DFT results

| Compound | Symmetry | Case | Theory | Remark | Result |
|---|---|---|---|---|---|
| 2H-WSe2 | P63/mmc | Al on W's site | r²SCAN+rVV10 with HSE06 band edges | further charges may be stable | unpaired electrons (charge 0) 1 |
| antimony sulfate | P21/c | copper at an interstitial site | r²SCAN with HSE06 band edges | - | unpaired electrons (charge +2) 1; unpaired electrons (charge +1) 0.00; unpaired electrons (charge 0) 1; unpaired electrons (charge -1) 0.00 |